Formula & Symmetry & Theory & Remark & Result \\
\hline
tetragonal Ga2CuAsS2 & I-4m2 & r²SCAN+SOC & The undoped crystal's own electrons and holes change the coefficient by 10 μV/K or more up to 10¹⁹ per cm³ at 600 K and up to 10¹⁹ at 900 K, and the second set's often at heavier doping and lower temperature too. Those values, of which some even have their sign reversed, hang on the gap, and on giving electrons and holes the same relaxation time. r2SCAN usually makes a gap too narrow. HSE06 gives these bands a gap of 1.14 eV & σ_aa/τ at zero doping and T = 300 K 0.00086 ×10¹⁸ per Ω m s; σ_aa/τ at zero doping and T = 600 K 0.11 ×10¹⁸ per Ω m s; σ_aa/τ at zero doping and T = 900 K 0.70 ×10¹⁸ per Ω m s; ratio of c-axis electrical conductivity to relaxation time at room temperature without doping 0.00067 ×10¹⁸ per Ω m s; ratio of c-axis electrical conductivity to relaxation time at 600 K without doping 0.087 ×10¹⁸ per Ω m s; ratio of c-axis electrical conductivity to relaxation time at 900 K without doping 0.53 ×10¹⁸ per Ω m s \\
monoclinic Be2Ge2AsP3 & C2 & r²SCAN+SOC & The undoped crystal's own electrons and holes change the coefficient by 10 μV/K or more up to 10¹⁸ per cm³ at 900 K, and the second set's often at heavier doping and lower temperature too. Those values hang on the gap, and on giving electrons and holes the same relaxation time. r2SCAN usually makes a gap too narrow. HSE06 gives these bands a gap of 1.44 eV & electrical conductivity per relaxation time σ/τ of the undoped material in its most conductive direction at 600 K 0.00039 ×10¹⁸ per Ω m s; electrical conductivity per relaxation time σ/τ of the undoped material in its most conductive direction at 900 K 0.020 ×10¹⁸ per Ω m s; σ/τ (no doping, second principal direction, T = 600 K) 0.00034 ×10¹⁸ per Ω m s; σ/τ (no doping, second principal direction, T = 900 K) 0.018 ×10¹⁸ per Ω m s; undoped electrical conductivity over relaxation time along the third principal axis at 600 K 0.00019 ×10¹⁸ per Ω m s; undoped electrical conductivity over relaxation time along the third principal axis at 900 K 0.011 ×10¹⁸ per Ω m s \\
rhombohedral AlGeS & R-3m & r²SCAN+SOC & The undoped crystal's own electrons and holes change the coefficient by 10 μV/K or more up to 10¹⁸ per cm³ at 600 K and up to 10¹⁹ at 900 K, and the second set's often at heavier doping and lower temperature too. Those values hang on the gap, and on giving electrons and holes the same relaxation time. r2SCAN usually makes a gap too narrow. HSE06 gives these bands a gap of 0.78 eV & undoped electrical conductivity over relaxation time at room temperature 0.00022 ×10¹⁸ per Ω m s; undoped electrical conductivity over relaxation time at 600 K 0.069 ×10¹⁸ per Ω m s; undoped electrical conductivity over relaxation time at 900 K 0.59 ×10¹⁸ per Ω m s \\
tetragonal Bi2Ni4Zr3Sb2 & I-42m & r²SCAN+SOC & The undoped crystal's own electrons and holes change the coefficient by 10 μV/K or more up to 10¹⁸ per cm³ at 600 K and up to 10¹⁹ at 900 K, and the second set's often at heavier doping and lower temperature too. Those values, of which some even have their sign reversed, hang on the gap, and on giving electrons and holes the same relaxation time. HSE06 gives these bands a gap of 0.59 eV & σ_aa/τ at zero doping and T = 300 K 6.2e-05 ×10¹⁸ per Ω m s; σ_aa/τ at zero doping and T = 600 K 0.041 ×10¹⁸ per Ω m s; σ_aa/τ at zero doping and T = 900 K 0.44 ×10¹⁸ per Ω m s; ratio of c-axis electrical conductivity to relaxation time at room temperature without doping 3e-05 ×10¹⁸ per Ω m s; ratio of c-axis electrical conductivity to relaxation time at 600 K without doping 0.025 ×10¹⁸ per Ω m s; ratio of c-axis electrical conductivity to relaxation time at 900 K without doping 0.32 ×10¹⁸ per Ω m s \\
Cu2ZrSeS2 & C2/m & HSE06+SOC & - & electrical conductivity per relaxation time σ/τ of the undoped material in its most conductive direction at 600 K 6.1e-05 ×10¹⁸ per Ω m s; electrical conductivity per relaxation time σ/τ of the undoped material in its most conductive direction at 900 K 0.0060 ×10¹⁸ per Ω m s; σ/τ (no doping, second principal direction, T = 600 K) 1.8e-05 ×10¹⁸ per Ω m s; σ/τ (no doping, second principal direction, T = 900 K) 0.0021 ×10¹⁸ per Ω m s; undoped electrical conductivity over relaxation time along the third principal axis at 600 K 1.4e-05 ×10¹⁸ per Ω m s; undoped electrical conductivity over relaxation time along the third principal axis at 900 K 0.0013 ×10¹⁸ per Ω m s \\
epsilon-InSe & P-6m2 & HSE06+SOC & - & σ_aa/τ at zero doping and T = 600 K 3.9e-05 ×10¹⁸ per Ω m s; σ_aa/τ at zero doping and T = 900 K 0.0028 ×10¹⁸ per Ω m s; ratio of c-axis electrical conductivity to relaxation time at 600 K without doping 8.3e-05 ×10¹⁸ per Ω m s; ratio of c-axis electrical conductivity to relaxation time at 900 K without doping 0.0054 ×10¹⁸ per Ω m s \\
hexagonal Ca3As2P & P-62m & HSE06+SOC & - & undoped electrical conductivity over relaxation time at room temperature 0.0017 ×10¹⁸ per Ω m s; undoped electrical conductivity over relaxation time at 600 K 0.18 ×10¹⁸ per Ω m s; undoped electrical conductivity over relaxation time at 900 K 1.2 ×10¹⁸ per Ω m s \\
Pt2CdZn & P4/mmm & r²SCAN+SOC & The undoped crystal's own electrons and holes change the coefficient by 10 μV/K or more up to 10²¹ per cm³ at 300 K, up to 10²¹ at 600 K and up to 10²¹ at 900 K, and the second set's often at heavier doping and lower temperature too. Those values hang on the overlap, and on giving electrons and holes the same relaxation time & undoped electrical conductivity over relaxation time at room temperature 950 ×10¹⁸ per Ω m s; undoped electrical conductivity over relaxation time at 600 K 950 ×10¹⁸ per Ω m s; undoped electrical conductivity over relaxation time at 900 K 950 ×10¹⁸ per Ω m s \\